r²SCAN+SOC run on RbGaP (C2/m) finished: cell volume V (12 atoms) = 306.8 Å³, volume per atom = 25.57 Å³
r2SCAN run on Pb₂WO₅ (#9) finished: cell volume V (Z = 4) = 484.8 Å³
r²SCAN+rVV10 run on Rb2BePo2 (Ibam) finished: cell volume V (Z = 4) = 760.4 Å³, volume per atom = 38.02 Å³
MS2 run on GaAlP₂ (#115) finished: cell volume V (8 atoms) = 164.9 Å³
rVV10 run on HfSeTe (P3m1) finished: cell volume V (Z = 1) = 85.76 Å³
PET-MAD-S 1.6+D3(BJ) (machine-learned potential) run on Hf2SnS6 (P-3m1) finished: cell volume V (9 atoms) = 203.5 Å³
PBE run on alarsite (aluminum orthoarsenate) finished: cell volume V (18 atoms) = 262.5 Å³
r2SCAN run on CoNiP₂ (#164) finished: cell volume V (Z = 1) = 48.13 Å³
vdW-DF3-opt2 run on Au₂AgZn (#123) finished: cell volume V (Z = 1) = 65.89 Å³
LDA run on GaB₃N₃As (#8) finished: cell volume V (16 atoms) = 187.3 Å³
r2SCAN run on YSc₂AlN₄ (#8) finished: cell volume V = 186.0 Å³, number of formula units Z = 2
r²SCAN+rVV10 run on 3R-molybdenum(IV) telluride finished: cell volume V (hexagonal axes) = 233.3 Å³, number of atoms in the cell = 9
PBE run on Hg₄SSe₃ (#8) finished: cell volume V = 478.2 Å³, number of formula units Z = 2
r2SCAN run on HfTiOs₂ (#225) finished: cell volume V = 254.1 Å³, number of formula units Z = 4
r²SCAN+SOC run on cuprostibite (dicopper antimonide) finished: cell volume V = 96.94 Å³, number of atoms in the cell = 6, volume per atom = 16.16 Å³
PET-OMat-S (machine-learned potential) run on Sc₄Ir₂In (#12) finished: cell volume V (14 atoms) = 283.5 Å³
HSE06 run on Bi3In5S12 (P-1) finished: cell volume V = 936.4 Å³, number of atoms in the cell = 40, volume per atom = 23.41 Å³
r2SCAN run on Sn₂Ta₂O₇ (#227) finished: cell volume V = 1201 Å³, number of formula units Z = 8
r²SCAN+rVV10 run on Cd₃ZnS₄ (#121) finished: cell volume V (16 atoms) = 375.4 Å³
r2SCAN run on Er₃Ag₃Sb₄ (#220) finished: cell volume V (40 atoms) = 958.8 Å³, volume per atom = 23.97 Å³
r²SCAN+rVV10 run on K₃AgCu₂Cl₈ (#164) finished: cell volume V (14 atoms) = 364.4 Å³
PBEsol run on GaAlBSb₃ (#8) finished: cell volume V = 595.3 Å³, number of formula units Z = 4, volume per atom = 24.80 Å³
r2SCAN run on SnSi3 (P-4m2) finished: cell volume V = 93.53 Å³, number of formula units Z = 1, volume per atom = 23.38 Å³
SevenNet-0 (machine-learned potential) run on cadmium aluminum sulfide (#5) finished: cell volume V (14 atoms) = 327.1 Å³, volume per atom = 23.36 Å³
MACE-MPA-0 (machine-learned potential) run on Cd₄SnO₅ (#79) finished: cell volume V = 285.5 Å³, number of atoms in the cell = 20
MACE-MPA-0 (machine-learned potential) run on SrCaPt₃Zn (#160) finished: cell volume V (hexagonal axes) = 354.9 Å³, number of atoms in the cell = 18, volume per atom = 19.72 Å³
r2SCAN run on Zr₄C₂O (#12) finished: cell volume V (14 atoms) = 203.5 Å³
r²SCAN+U run on Mg₂V₃O₉ (#9) finished: cell volume V = 679.8 Å³, number of formula units Z = 4
EAM (force field) run on MoPt₅Cu₄ (#123) finished: cell volume V (Z = 1) = 134.1 Å³
r2SCAN run on Zr₂Ge₂SbTe (#99) finished: cell volume V = 128.9 Å³, number of formula units Z = 1, volume per atom = 21.48 Å³
r2SCAN run on zinc-blende CdSe (F-43m) finished: cell volume V (Z = 4) = 231.8 Å³
HSE06 run on Ag2InGaO4 (P-3m1) finished: cell volume V (8 atoms) = 107.2 Å³